Task: estimate the strained cells' levels (r2SCAN, without spin-orbit coupling) result for AgCu3O2 (space group Cmce) (temperature: 600, bands: hse06, carriers: holes, doping: 19).
Answer: valence-band deformation potential 4.1 eV

Task: estimate the r2SCAN result for La2MgNi2 (space group P4/mbm, No. 127).
Answer: unscreened Drude plasma frequency ħω_p 3.30 eV, lowest unscreened intraband plasma energy over electric-field directions 3.14 eV, lowest-energy plasmon 11.65 eV, plasmonic quality factor −ε_1/ε_2 at 633 nm 0.29, α_s (opaque sample) 37 % and luminous transmittance T_lum for a 10 nm thin film 23 %

Q: What does PBEsol give for Co4Cu5Ni (space group P2/m, No. 10) (-0.8% strain applied along the [100] axis)?
A: The volume is 10.9 Å^3/atom.

Q: What does a fit to the RPA's screening (on r2SCAN's bands) give for HgSe3Zn2 (space group Cc, No. 9)?
A: The screening parameter is 1.19 Å⁻¹.

Q: What does r2SCAN+U and HSE06 give for cordylite-(Ce) BaC4Ce2FNaO12?
A: The electronic contribution to the dielectric constant is 2.97, the lattice contribution to the permittivity ε_latt is 12.9, the refractive index (RI) is 1.72, the refractive index anisotropy (Δn) is 0.212, the normal-incidence reflectivity from ε_∞ is 0.071 and the high-frequency polarizability α_∞ is 24.4 Å³ per formula unit.

Task: estimate the r2SCAN+rVV10 result for Sb3Sc4 (space group I-43d, No. 220).
Answer: B_0 78 GPa

Task: estimate the r2SCAN result for NiSiV (space group Pnma, No. 62).
Answer: magnitude of C_Q(Ni) 3.65 MHz, highest Ni NQR frequency 1.92 MHz, silicon electric field gradient (V_zz) -0.95 ×10²¹ V/m² and Si-site field-gradient asymmetry parameter 0.42

Q: What does r2SCAN give for HfNi7P2 (space group I4/mmm, No. 139)?
A: The first-neighbor distance r(Ni–P) is 2.24 Å and the first-neighbor distance r(Hf–Ni) is 2.60 Å.